DFT results

[SevenNet-l3i5 (machine-learned potential)] Pb₂GeSiO₈ in P3: unit-cell volume = 265.2 Å³, number of formula units Z = 1
[rev-vdW-DF2] W4S3Se3Te2 in P3m1: unit-cell volume (12 atoms) = 248.2 Å³
[r2SCAN meta-GGA] GdMnAl4 in Cmcm: unit-cell volume = 437.5 Å³, number of atoms in the cell = 24
[PET-OMat-S (machine-learned potential)] Pb₄Ta₃Zr₃ in Amm2: unit-cell volume (Z = 2) = 450.4 Å³
[PBEsol+D3(BJ)] selenium (Se) in P3₁21: unit-cell volume = 66.64 Å³, number of atoms in the cell = 3
[r2SCAN meta-GGA] IrTi₂B₂ in Cmmm: unit-cell volume = 110.3 Å³, number of atoms in the cell = 10
[DFT (PBEsol)] Al₂Co₇ in P3̄m1: unit-cell volume (Z = 1) = 98.44 Å³, volume per atom = 10.94 Å³
[r2SCAN meta-GGA] In₄Ti₃ in I4/mmm: unit-cell volume (Z = 2) = 279.2 Å³
[PET-OMAD-S (machine-learned potential)] PbSn4Se5 in I4/mmm: unit-cell volume = 534.4 Å³, number of atoms in the cell = 20, volume per atom = 26.72 Å³
[PBE+D3(BJ)] Hg₃AsSe₄I in P6₃mc: unit-cell volume (18 atoms) = 514.9 Å³
[HSE06 hybrid DFT] MoTa₅ in P2/m: unit-cell volume = 105.8 Å³, number of formula units Z = 1
[PET-OMat-S (machine-learned potential)] Ga₂CuTa in P4/mmm: unit-cell volume = 59.93 Å³, number of atoms in the cell = 4, volume per atom = 14.98 Å³
[rigid-ion Morse (force field)] pyrophanite (MnTiO3) in R-3: unit-cell volume (hexagonal axes, Z = 6) = 336.5 Å³, volume per atom = 11.22 Å³
[optB86b-vdW] Cs2KMnF6 in Fm-3m: unit-cell volume = 735.6 Å³, number of formula units Z = 4
[r2SCAN meta-GGA] Ir₅Mn₃ in Cmmm: unit-cell volume = 220.3 Å³, number of atoms in the cell = 16
[r2SCAN meta-GGA] Ca₄PNSe in Cmcm: unit-cell volume = 637.0 Å³, number of atoms in the cell = 28, volume per atom = 22.75 Å³
[r2SCAN meta-GGA] In₃AsS₂ in Immm: unit-cell volume = 269.7 Å³, number of atoms in the cell = 12
[r²SCAN+rVV10] PdCu₃SbSe₅ in P2₁/m: unit-cell volume (Z = 2) = 426.0 Å³
[HSE06 hybrid DFT] GaSc₃ in I4/mmm: unit-cell volume = 171.9 Å³, number of formula units Z = 2
[rev-vdW-DF2] Hf₄GeC₂S in P6̄m2: unit-cell volume = 122.0 Å³, number of atoms in the cell = 8
[HSE06 hybrid DFT] Ti₂GeO in R3m: unit-cell volume (hexagonal axes, 12 atoms) = 150.9 Å³, volume per atom = 12.57 Å³
[DFT (PBEsol)] Zr₂Ge in P6̄2m: unit-cell volume = 177.7 Å³, number of formula units Z = 3, volume per atom = 19.74 Å³
[DFT (PBEsol)] Al₂InSb₃ in P3m1: unit-cell volume = 368.6 Å³, number of formula units Z = 2, volume per atom = 30.72 Å³
[r2SCAN meta-GGA] IrCaSiN in P4/nmm: unit-cell volume (Z = 2) = 126.9 Å³, volume per atom = 15.86 Å³